Crystal; Space group; System; Functional; Result
MnPb8Si6O21; R-3c; temperature: 300; Boltzmann equation in PET-OMat, on a structure that the potential relaxed and DFT didn't; avg. phonon linewidth/frequency (300 K, BTE, ML potential) 12.00 %
NiPbLi2O4; P2/c; temperature: 300; Boltzmann equation in PET-OMat, on a structure that the potential relaxed and DFT didn't; avg. phonon linewidth/frequency (300 K, BTE, ML potential) 9.51 %
CsAgNpS3; Cmcm; temperature: 300; Boltzmann equation in PET-OMat, on a structure that the potential relaxed and DFT didn't; "avg. phonon linewidth/frequency (300 K, BTE, ML potential) 2.23 %; off-diagonal share of the lattice thermal conductivity at 300 K in an MLIP-based BTE calculation 4.84 %; four-phonon scattering rate normalized to the total rate for heat-carrying phonons at 300 K (BTE with MLP force constants) 17.1 %; mean free path above which phonons carry half of the heat at 300 K (Boltzmann transport, machine-learned potential) 12.5 nm"